[r2SCAN+rVV10 with HSE06 band edges] Ag2ZnSnTe4 in I-4, Zn on Sn's site, in the growth that favours it most (remark: further charges may be stable): defect formation energy at mid-gap = 0.76 eV
[r2SCAN+rVV10 with HSE06 band edges] indium monosulfide in R3m, no. 160, Se substitutional on S, 3a position (0, 0, 0.5), optimal growth conditions for forming this defect: defect formation energy at mid-gap = 0.04 eV
[r2SCAN with HSE06 band edges] ordered Mg₀.₂₅Zn₀.₇₅O in Cm, no. 8, Mg antisite on the Zn site, 2a position (0.25, 0, 0.91), optimal growth conditions for forming this defect: defect formation energy at mid-gap = 0.11 eV
[r2SCAN+rVV10 with HSE06 band edges] Au1 K1 Se1 in Cmcm, no. 63, Au antisite on the K site, under the most favorable growth conditions for the defect: defect formation energy at mid-gap = 0.42 eV
[r2SCAN with HSE06 band edges] cubic double perovskite strontium aluminum niobate, H at an interstitial site, under the most favorable growth conditions for the defect: defect formation energy at mid-gap = 1.21 eV
[r2SCAN+rVV10 with HSE06 band edges] ordered Sr₀.₂₅Ca₀.₇₅Te in Cmmm, no. 65, Sr antisite on the Ca site, 4f position, fractional coordinates 0.25, 0.25, 0.5, optimal growth conditions for forming this defect: defect formation energy at mid-gap = 0.03 eV
[r2SCAN with HSE06 band edges] B2 Ba2 Ca1 O6 in C2/m, no. 12, Be substitutional on B, under the most favorable growth conditions for the defect (remark: further charges may be stable): defect formation energy at mid-gap = -0.44 eV
[r2SCAN with HSE06 band edges] Al6 Ge5 in R3̄c, no. 167, N substitutional on Ge, 12c site at fractional coordinates (0, 0, 0.14), growth optimized for forming this defect (remark: further charges may be stable): defect formation energy at mid-gap = 3.39 eV
[r2SCAN+rVV10 with HSE06 band edges] Ga1 In1 S3 in Cmc2₁, no. 36, S vacancy defect, 4a position (0, 0.06, 0.71), optimal growth conditions for forming this defect (remark: further charges may be stable): defect formation energy at mid-gap = 1.56 eV
[r2SCAN with HSE06 band edges] Be2 S3 Zn1 in Fdd2, no. 43, Zn antisite on the Be site, 8a position (0, 0, 0.5), optimal growth conditions for forming this defect: defect formation energy at mid-gap = 0.03 eV
[r2SCAN+rVV10 with HSE06 band edges] ordered In₀.₈₇₅Al₀.₁₂₅As in F4̄3m, no. 216, In vacancy defect, 4a position (0, 0, 0), optimal growth conditions for forming this defect (remark: further charges may be stable): defect formation energy at mid-gap = 2.33 eV
[r2SCAN with HSE06 band edges] barium orthogermanate in P2₁/c, no. 14, Ge vacancy defect, under the most favorable growth conditions for the defect (remark: further charges may be stable): defect formation energy at mid-gap = 2.63 eV
[r2SCAN+rVV10 with HSE06 band edges] F7 P1 Sn1 in P1, no. 1, Li at an interstitial site, under the most favorable growth conditions for the defect (remark: further charges may be stable): defect formation energy at mid-gap = 0.61 eV
[r2SCAN with HSE06 band edges] Bi2 Cu1 K1 S4 in Cmc2₁, no. 36, Mg substitutional on Cu, under the most favorable growth conditions for the defect: defect formation energy at mid-gap = 0.42 eV
[r2SCAN with HSE06 band edges] PdSeO4 in C2/c, F on O's site, site 8f at 0.18 0.08 0.78, in equilibrium with the phases into which the crystal would decompose (remark: further charges may be stable): defect formation energy at mid-gap = 0.79 eV
[r2SCAN+rVV10 with HSE06 band edges] C₁₁H₁₃ClN₂O₂ in P2₁, no. 4, O vacancy defect, lattice site 2a (0.41 0.95 0.15), host decomposition products as atomic reservoirs: defect formation energy at mid-gap = 0.46 eV
[r2SCAN+rVV10 with HSE06 band edges] Rb2GeS3 in C2/m, P on S's site, site 4g at 0 0.26 0, in the growth that favours it most: defect formation energy at mid-gap = 1.23 eV
[r2SCAN+rVV10 with HSE06 band edges] Cu1 Ga1 La2 Se5 in Cmc2₁, no. 36, La vacancy defect, 4a position (0, 0.13, 0.38), optimal growth conditions for forming this defect: defect formation energy at mid-gap = 1.90 eV
[r2SCAN+rVV10 with HSE06 band edges] chalcopyrite silver gallium selenide, Se vacancy defect, under the most favorable growth conditions for the defect: defect formation energy at mid-gap = 1.77 eV
[r2SCAN+rVV10 with HSE06 band edges] Ge1 Nb2 Te4 in P2₁/c, no. 14, H at an interstitial site, under the most favorable growth conditions for the defect: defect formation energy at mid-gap = 1.68 eV
[r2SCAN with HSE06 band edges] Bi1 Cu2 La1 O2 S2 in P4mm, no. 99, F substitutional on S, Wyckoff position 1b at (0.5, 0.5, 0.83), most favourable chemical potential limit for the defect: defect formation energy at mid-gap = 1.30 eV
[r2SCAN+rVV10 with HSE06 band edges] MgCdGe2As4 in I-4, Cd on Mg's site, in the growth that favours it most: defect formation energy at mid-gap = -0.01 eV
[r2SCAN with HSE06 band edges] Cu3 P1 S1 Se3 in Cm, no. 8, S vacancy defect, under the most favorable growth conditions for the defect (remark: further charges may be stable): defect formation energy at mid-gap = 1.22 eV
[r2SCAN with HSE06 band edges] Ca1 O6 Te1 Ti1 in P312, no. 149, H at an interstitial site, under the most favorable growth conditions for the defect: defect formation energy at mid-gap = -0.33 eV